Computed values

1. Mg2RhAl3 (space group R-3m, rhombohedral): HSE03 C33 224.7 GPa, C44 65.99 GPa, Poisson's ratio νH in the Hill approximation 0.233, vL (polycrystal) 6.878 km/s, transverse wave speed cT in a polycrystalline solid 4.057 km/s, Debye temperature from elastic constants 523.5 K
2. Mg3NiIn (space group C2/m): DFT (r2SCAN) formation energy per atom -0.1 eV/atom
3. ScOs3Be2Al6(10-10) (space group P6/mmm, hexagonal): DFT (r2SCAN) specific surface energy 2.0 J m-2
4. monoclinic magnesium molybdate (110) on top of cubic indium phosphide (110): r2SCAN+rVV10 with HSE06 band edges hole barrier from the film into the substrate -2.73 eV, electron barrier from the substrate into the film 1.00 eV
5. ZrVB4 (space group Pbam, orthorhombic): DFT (r2SCAN) Zr 4d partial density of states at the Fermi level per eV per Zr atom 0.29, V 3d partial density of states at the Fermi level per eV per V atom 0.65, B 2p partial density of states at the Fermi level per eV per B atom 0.065
6. Ni7GeP2 (space group I4/mmm, tetragonal): DFT (r2SCAN) EFG Vzz (Ge) -1.42 ×10²¹ V/m², Ge-site field-gradient asymmetry parameter 0.00, modulus of the germanium nuclear quadrupole coupling e²Qq/h 6.74 MHz, maximum germanium nuclear quadrupole resonance (NQR) frequency 1.12 MHz, EFG Vzz (P) 0.99 ×10²¹ V/m², P-site field-gradient asymmetry parameter 0.00
7. Cs2TlNiOF5 (space group I4mm, tetragonal): r2SCAN+U E_above_hull 108 meV/atom, theoretical density 6.18 g/cm³, formation energy per atom including spin-orbit coupling -2.231 eV/atom
8. MnIrSb6 (space group C2/m, monoclinic), Mössbauer hyperfine parameters of 121Sb: r2SCAN+rVV10 average isomer shift relative to InSb -0.61 mm/s
9. SrBiO2Br (space group Cmcm, orthorhombic), for T = 300 K: DFT (r2SCAN) a-axis κph within one 100 nm crystallite 2.8 W/mK, intragranular κ_lat along the b axis (grain size 100 nm) 0.73 W/mK, lattice thermal conductivity along the c axis within a single 100 nm grain 4.6 W/mK
10. Hf3CuN (space group Cmcm, orthorhombic): DFT (r2SCAN) volume per atom 16 Å3/atom
11. In3GaPAs3 (space group Cm, monoclinic), (001)-plane biaxial strain: -2%: evGW@r2SCAN calculated direct band gap 0.739 eV
12. Zn2Hg2Se3Te (space group P3m1, trigonal), cell parameters taken from Cd2Hg2Se3Te: SevenNet-l3i5 (machine-learned potential) lowest optical phonon frequency at Γ (imaginary shown as negative) 25.17 cm-1
13. V4GeC2As (space group P-6m2): DFT (r2SCAN) compression modulus 203 GPa
14. WCoSi (space group Pnma): DFT (r2SCAN) formation energy per atom -0.3 eV/atom
15. SrCaPdAl (space group R3m, rhombohedral): r2SCAN+rVV10 volume per atom 32 Å3/atom
16. RbMnSe2 (space group I-4m2), (100) surface, 5.9 Å film: vdW-DF-cx spin polarization near the Fermi level 12.06 %, largest local magnetic moment (spin contribution) 4.278 Bohr magnetons
17. Be2GeSiN4 (space group P-4m2, tetragonal): hybrid DFT (HSE06) calculated direct gap Eg^dir 4.66 eV, calculated Eg^SOC 4.64 eV, theoretical density 4.18 g/cm³, formation energy with respect to competing phases 17 meV/atom
18. dialuminum triselenide (Al2Se3) (space group Cc, monoclinic), (001)-plane biaxial strain: +2%: r2SCAN+rVV10 elastic strain energy 4.331 meV/atom, mean in-plane stress (negative in compression) 1.308 GPa
19. Sc13Ni6In (space group R-3m): DFT (r2SCAN) width of the hyperbolic region 0.00 eV, average interband ε₂ between 800 and 2500 nm 35
20. ScPtCu (space group Cmcm, orthorhombic): DFT (r2SCAN) ε2^inter(0.5 eV) 24, ε2^inter(0.75 eV) 15, ε2^inter(1 eV) 16, ε2^inter(1.25 eV) 20, ε2^inter(1.5 eV) 19, ε2^inter(2 eV) 16
21. SiNF (space group Pmn21, orthorhombic): hybrid DFT (HSE06) calculated direct gap Eg^dir 6.86 eV, calculated Eg^SOC 6.86 eV
22. tetragonal terbium arsenate (100) deposited on rhombohedral cadmium cyanamide (11-20): r2SCAN+rVV10 interfacial work of separation 0.666 J m-2, smallest cross-interface atomic separation 2.14 Å, interface dipole 0.955 eV
23. tetragonal copper aluminum diselenide (110) on top of tetragonal Ga2AsP (100) [zincblende (110)]: hybrid DFT (HSE06) (remark: not checked against measurements) hole barrier from the film into the substrate -0.40 eV, electron barrier from the substrate into the film 0.14 eV
24. Cs3CoCl5 (space group I4/mcm, tetragonal): r2SCAN+U+rVV10 shifted to the HSE06 gap refractive index in the long-wavelength limit 1.65, electronic part of the relative permittivity (εel) 2.72, real part of the complex refractive index at 589 nm 1.67, static electronic birefringence 0.001, double refraction for 589 nm light 0.001, Abbe coefficient 46